Compound  Space group  System  Functional  Remark  Result
γ-Nb4N3  I4/mmm  +1.5% uniaxial strain along [110]  optPBE-vdW  -  density of states within about 0.2 eV of the Fermi energy 0.410 states/eV per atom
Ba<sub>4</sub>Sr<sub>3</sub>MgGe<sub>4</sub>  Pm  +2.25% (001) biaxial strain, out-of-plane dimension fixed  GGA-PBEsol  -  average in-plane normal stress (+ tensile, − compressive) 1.385 GPa
SiSeS  Ima2  -  r²SCAN+rVV10 and r²SCAN  -  stiffness coefficient c<sub>44</sub> 10.3 GPa; stiffness coefficient c<sub>55</sub> 5.5 GPa; stiffness coefficient c<sub>66</sub> 1.3 GPa
CaCuGa  Pnma  -  r²SCAN  -  N(E<sub>F</sub>) 0.41 per eV per atom
ZrTaTi<sub>2</sub>V<sub>2</sub>Ru<sub>2</sub>  P-4m2  -  MS-PBEl  -  net magnetization 0.0 μB/atom
NbVGaC  P-3m1  -  r²SCAN  -  ΔH<sub>f</sub> -0.6 eV atom⁻¹
glassy Si<sub>0.72</sub>Zr<sub>0.21</sub>Al<sub>0.07</sub>O<sub>0.405</sub>N<sub>1.04</sub>  -  -  r²SCAN+rVV10  a learned potential made the glass  isochoric specific heat capacity from harmonic phonons at 500 K 0.781 kJ/(kg K); isochoric specific heat capacity from harmonic phonons at 600 K 0.831 kJ/(kg K)
Li<sub>2</sub>O<sub>2</sub>  P2<sub>1</sub>/c  -  r²SCAN  -  net magnetization 0.0 μB/atom
glassy 49.6Ta<sub>2</sub>O<sub>5</sub>·18.5Y<sub>2</sub>O<sub>3</sub>·31.9SiO<sub>2</sub>  -  -  r²SCAN+rVV10  a learned potential made the glass  ρ 6.10 g/cc
NbP<sub>2</sub>S<sub>8</sub>  P-4n2  -  r²SCAN  -  square root of the c-axis mean-square displacement (MSD) of Nb at 298 K 0.141 Å; rms vibrational amplitude of niobium in a direction perpendicular to c at 298 K 0.114 Å; square root of the c-axis mean-square displacement (MSD) of P at 298 K 0.158 Å; rms vibrational amplitude of phosphorus in a direction perpendicular to c at 298 K 0.121 Å; square root of the c-axis mean-square displacement (MSD) of S at 298 K 0.165 Å; rms vibrational amplitude of sulfur in a direction perpendicular to c at 298 K 0.142 Å
Ti5MnIr6  Immm  V substituting for Ti (next to 8 Ir), 1 in 10  GGA-PBEsol  -  density of states within about 0.4 eV of the Fermi energy 0.650 states/eV per atom; spin polarization near E<sub>F</sub> -0.81 %; net magnetic moment of the simulation cell (spin only) 2.715 μ_B; highest spin moment of any atom 2.046 μ_B
Ti<sub>4</sub>IrN<sub>2</sub>  Cmcm  -  r²SCAN  -  ε″ (interband, 3 eV) 15; ε″ (interband, 5 eV) 10
NpNi2  Fd-3m  -  r²SCAN  -  occupation n_6d per Np atom 2.7; occupied Np 6d band center relative to the Fermi level -2.97 eV; occupation n_5f per Np atom 4.2; occupied Np 5f band center relative to the Fermi level -0.91 eV; occupation n_3d per Ni atom 8.8; occupied Ni 3d band center relative to the Fermi level -2.01 eV
Ca<sub>4</sub>Ag<sub>2</sub>AuIn  R-3m  -  r²SCAN  -  real part of the dielectric constant at a wavelength of 633 nm -6.4; imaginary part of the dielectric constant at a wavelength of 633 nm 4.2
Li<sub>5</sub>Fe<sub>4</sub>CoAs<sub>5</sub>  P4/n  double counting: fixed, bands: r2scan, kelvin: 600  r²SCAN+DMFT at 600 K with a fixed double counting  -  magnetic-ion share of the DMFT DOS at the gap edge where that share is smaller (0 if gapless or if a wide band sets the gap) 0.00 %
BaNpTcO<sub>6</sub>  P312  -  r²SCAN  -  Tc–O nearest-neighbor distance 2.01 Å; Np–O nearest-neighbor distance 2.08 Å; Ba–O nearest-neighbor distance 2.69 Å